Computed values

crystal & space group & case & theory & remark & result \\
\hline
Y$_3$PdAg$_2$ & P4/mmm & - & TPSS & doubtful: it includes the strain energy of another functional's geometry & energy of formation -0.49 eV per atom \\
Zr$_3$TlIn$_2$ & P4/mmm & - & DFT (r2SCAN) & - & permittivity at 633 nm (ε1) 2.3; permittivity at 633 nm (ε2) 17 \\
C$_4$H$_2$CdN$_2$O$_2$ & C2/c & - & r²SCAN+rVV10 & - & elastic constant (C11) 53.3 GPa; elastic constant (C12) 25.3 GPa; elastic constant (C13) 46.0 GPa; elastic constant (C22) 60.6 GPa; elastic constant (C23) 59.9 GPa; elastic constant (C33) 106 GPa \\
Rh$_3$MnAs$_4$ & Pm & - & DFT (r2SCAN) & - & density of states within about 0.2 eV of the Fermi level 0.494 states/eV per atom; spin polarisation near the Fermi level -9.38 %; shear modulus (Hill average) 56.84 GPa; Young's modulus (Hill average) 146.9 GPa; largest spin moment on one atom 3.423 μB; Poisson's ratio (Hill average) 0.292 \\
HfZr$_2$S$_2$Se$_4$ & P3m1 & -1.5% biaxial strain parallel to (0001) & PBE0 & - & calculated smallest direct gap 2.261 eV \\
MnIrAl$_2$ & I4/mmm & - & DFT (r2SCAN) & - & unscreened plasma energy of free electrons 3.94 eV; least unscreened plasma energy over polarisations 3.59 eV; lowest plasmon 20.19 eV; sunlight absorbed by an opaque piece 47 %; daylight through a 10 nm film 20 %; width of hyperbolic range 0.00 eV \\
Cu$_2$InBSe$_4$ & I$\bar{4}$ & - & DFT (r2SCAN) & - & largest Pockels coefficient 4.63 pm/V; largest n3r 132 pm/V; largest n3r over the permittivity along the field 11.2 pm/V \\
YbMg$_2$Sb$_2$ & P$\bar{3}$m1 & - & hybrid DFT (HSE06) & - & calculated band gap 1.03 eV \\
Zr$_4$Co$_2$Zn$_5$ & P2/m & - & DFT (r2SCAN) & - & elastic constant (C46) 2.3 GPa \\
In$_2$GeTe & I$\bar{4}$2d & p-type carriers & r²SCAN + SOC & The undoped crystal's own electrons and holes change the coefficient by 10 μV/K or more up to 10¹⁸ per cm³ at 300 K, up to 10¹⁹ at 600 K and up to 10¹⁹ at 900 K, and the second set's often at heavier doping and lower temperature too. Those values, of which some even have their sign reversed, hang on the gap, and on giving electrons and holes the same relaxation time. r2SCAN usually makes a gap too narrow. HSE06 gives these bands a gap of 0.36 eV & Seebeck coefficient at 900 K (doping 1e+18 per cm³) -70 μV/K; Seebeck coefficient at 900 K (doping 1e+19 per cm³) 134 μV/K; Seebeck coefficient at 900 K (doping 1e+20 per cm³) 233 μV/K; Seebeck coefficient at 900 K (doping 1e+21 per cm³) 101 μV/K \\
Mg2ScTaO6 & R3 & - & r²SCAN shifted to the HSE06 gap & - & refractive index at 589 nm (across c) 1.99; refractive index at 589 nm (along c) 1.94 \\
CaMgAg$_5$ & I$\bar{4}$m2 & - & DFT (r2SCAN) & metallic, and in good metals electrons carry most of the heat & electronic thermal conductivity by Wiedemann Franz at 300 K 100 W/(m K); bulk over shear modulus 3.03; longitudinal sound speed 3.77 km/s; transverse sound speed 1.81 km/s; mean sound speed 2.03 km/s; Debye temperature 224 K; minimum lattice thermal conductivity 0.56 W/(m K) \\
HfZr2RuN4 & I4/mmm & - & hybrid DFT (HSE06) & - & calculated band gap 0.00 eV \\
C$_{20}$H$_{22}$CdN$_8$O$_6$ & P$\bar{1}$ & - & r²SCAN+rVV10 & - & elastic constant (C44) 10.6 GPa; elastic constant (C55) 10.2 GPa; elastic constant (C66) 8.2 GPa; elastic constant (C14) 0.9 GPa; elastic constant (C15) 4.5 GPa; elastic constant (C16) 3.8 GPa \\
La$_2$Ti$_3$O$_9$ & P$\bar{1}$ & n-type conduction & r²SCAN + SOC & - & highest power factor over relaxation time (300 K) 9.9 ×10¹⁰ W/(m K² s); highest power factor over relaxation time (600 K) 14 ×10¹⁰ W/(m K² s); highest power factor over relaxation time (900 K) 16 ×10¹⁰ W/(m K² s) \\
tetragonal erbium ruthenium phosphide (ErRu2P2) & I4/mmm & - & DFT (r2SCAN) & - & nearest neighbours (Ru–P) 2.34 Å; nearest neighbours (Er–P) 3.08 Å \\
FePd$_3$ & I4/mmm & - & DFT (r2SCAN) & - & resistivity times mean free path along worst axis 13.2 ×10⁻¹⁶ Ω m²; spin polarisation of current 50 % \\
B1 CdS & - & Cr$_\text{Cd}$, substituted fraction x = 1/27 & BLYP & doubtful: it includes the strain energy of another functional's geometry & substitution energy -0.54 eV \\
Fe$_3$Ge & Pm$\bar{3}$m & uniaxial strain ∥ [001]: -2% & DFT (r2SCAN) & doubtful & energy relative to the unstrained cell 1.452 meV/atom; uniaxial stress, positive in tension -2.073 GPa \\
Ni$_3$Bi$_2$Se$_2$ & C2/m & - & DFT (r2SCAN) & - & elastic constant (C44) 8.3 GPa; elastic constant (C55) 24.7 GPa; elastic constant (C66) 19.6 GPa; elastic constant (C15) -2.3 GPa; elastic constant (C25) 1.6 GPa; elastic constant (C35) -1.4 GPa \\
Sc$_4$HfN$_5$ & Immm & - & DFT (LDA) & - & volume 10.9 Å³ per atom \\
Ti3IrN & Cmcm & - & DFT (r2SCAN) & - & bulk modulus 217 GPa \\
Fr2US3 & C2/m & - & r²SCAN+rVV10 & - & site moments (U) 1.92 μB \\
delafossite CuInO$_2$ & R$\bar{3}$m & In$_\text{Cu}$ & hybrid DFT (HSE06) & further charges may be stable & transition level above valence band (+2/+1) 0.23 eV; transition level below conduction band (+2/+1) 1.46 eV; transition level above valence band (+1/0) 1.11 eV; transition level below conduction band (+1/0) 0.58 eV \\
ordered Mg$_{0.75}$Cd$_{0.25}$Te & P$\bar{4}$3m & Te 3d5/2 core level & hybrid DFT (HSE06) & - & binding energy from the valence band top 568.45 eV \\
Be2SSe & P-4m2 & at 3 GPa & PET-OMat-S+D3(BJ) (machine-learned potential) & - & lowest optical phonon at the zone centre (negative if imaginary) 179.9 cm⁻¹ \\
LaMn$_4$Sb$_{12}$ & Im$\bar{3}$ & - & DFT (r2SCAN) & - & density 6.89 g/cm³; energy above competing phases 86 meV/atom; cohesive energy 3.00 eV/atom; states at Fermi level 0.40 per eV per atom \\
SnTeS$_4$ & P2/m & - & r²SCAN+rVV10 & - & electron mass (at 5° from the normal to the bc plane) 0.32 m_e; electron mass (along b) 0.53 m_e; electron mass (at 5° from c) 0.69 m_e \\
FeMnCo$_2$Ni$_8$ & P$\bar{3}$1m & - & r²SCAN+rVV10 & - & density of states within about 0.4 eV of the Fermi level 0.888 states/eV per atom; spin polarisation near the Fermi level -66.22 %; largest spin moment on one atom 3.420 μB \\
PtTl$_2$ & I4/mcm & - & r²SCAN+rVV10 & - & density 15.16 g/cm³; energy above competing phases 14 meV/atom; cohesive energy 3.72 eV/atom; states at Fermi level 0.36 per eV per atom \\
ZnBe3Se4 & P-43m & interstitial H & r²SCAN with HSE06 band edges & - & transition level above valence band (+1/-1) 1.52 eV; transition level below conduction band (+1/-1) 2.04 eV \\
BiOF$_2$(110) surface & P$\bar{1}$ & - & r²SCAN+rVV10 & may be polar & surface energy 0.27 J/m² \\